(100) Cd<sub>2</sub>STe surface (Pmn2<sub>1</sub>, orthorhombic), 10.9-Å-thick slab
functional: Stillinger-Weber (force field)
surface energy: 0.7 J/m2

Mg2HfTiO6 (Ibca)
functional: r2SCAN+U
formation energy: -3.4 eV atom⁻¹

Zr<sub>2</sub>CoPdCu<sub>2</sub>In<sub>2</sub> (P-4m2, tetragonal)
functional: DFT-r2SCAN
Drude plasma energy ħΩ_p: 2.50 eV
rms electron group velocity at E<sub>F</sub>: 3.46 ×10⁵ m/s
bulk resistivity × electron mean free path: 31.0 ×10⁻¹⁶ Ω m²
min. plasma freq.: 2.48 eV
Drude plasma energy (maximum over directions): 2.56 eV
figure of merit ρλ along the optimal transport axis: 30.9 ×10⁻¹⁶ Ω m²

AgAsO2 (C2)
functional: DFT-r2SCAN
remark: signs depend on the cell's orientation
r<sub>12</sub>^el: -0.50 pm/V
r<sub>52</sub>^el: -0.23 pm/V
r<sub>43</sub>^el: -0.40 pm/V
r<sub>22</sub>^el: -0.32 pm/V
r<sub>61</sub>^el: -0.55 pm/V
r<sub>63</sub>^el: -0.26 pm/V